Computed values

ZrCu4ZnAl2 (space group P4/mmm) was studied in SG4, where its unit cell volume equals 111.2 Å³ and its number of atoms in the cell equals 8.